Computed values

Calculations on trigonal As2 Na7 Pd3 in P3̄m1 with r²SCAN yield a width of the spectral range with hyperbolic behavior of 0.58 eV, a chroma C* of 11, a L* colour parameter of 74, an a* (+ red, − green) of 2, a b* of 11 and a minimum ħω_p over polarizations of 1.28 eV.

With GGA-PBEsol, we obtain for vacancy-ordered double perovskite Cs₂SnCl₆ a lowest zone-centre optic mode frequency (negative when imaginary) of 46.23 1/cm.

With r2SCAN+U, we obtain for hexagonal Cs1 F3 Mn1 in P6₃/mmc a volume of 19 A^3/atom.

Calculations on monoclinic Ag3 Cl1 Ge1 S3 in P2₁ with r2SCAN+rVV10, at 0 K, by one route yield a Ps of 39.5 μC/cm².

Calculations on orthorhombic K2 O5 U1 in Immm with r2SCAN+rVV10 yield a volume of 17 A^3/atom.

Calculations on cubic C6 Cs2 Mn1 N6 Y1 in Fm3̄m with r²SCAN yield a ρ_calc of 2.99 g/cc, a formation energy with respect to competing phases of 50 meV per atom and a cohesive energy of 5.72 eV atom⁻¹.

With Boltzmann equation in PET-MAD, on a structure that the potential relaxed and DFT didn't, we obtain for orthorhombic Li2 Mg1 O3 Pd1 in Pmmm (temperature: 300) a relative coherence contribution to the lattice thermal conductivity at 300 K (BTE, machine-learned potential) of 2 %, a four-phonon scattering rate normalized to the total rate for heat-carrying phonons at 300 K (BTE with MLP force constants) of 9 % and a κ-weighted median phonon MFP (MLIP, BTE, 300 K) of 27.5 nm.

With r²SCAN, we obtain for tetragonal Cu1 Mg1 Si1 in P4/nmm a ρ_calc of 4.10 g/cc, a formation energy with respect to competing phases of 38 meV per atom, a cohesive energy of 3.58 eV atom⁻¹ and a density of states at the Fermi energy of 0.28 per eV per atom.

Calculations on trigonal Ca2 F5 H2 Y1 in P3m1 with HSE yield a calculated direct gap Eg^dir of 3.71 eV.

Calculations on monoclinic Cl1 In1 Se1 in Cm with HSE06+D3 yield a volume of 25 A^3/atom.

Calculations on monoclinic Eu1 O5 Ti1 Y1 in P2₁/m (temperature: 300) with PET-OMat, anharmonic (SCPH), static frequency at 300 K, on a structure that the potential relaxed and DFT didn't yield a lowest static optical phonon frequency at Γ (SCPH, ML potential, 300 K) of 59 1/cm.

Calculations on monoclinic Mn5 Na6 Te8 in C2 with r²SCAN (remark: the magnetic order is undecided) yield an energy gain of the FM state over the most stable alternative spin configuration of -211 meV per magnetic atom.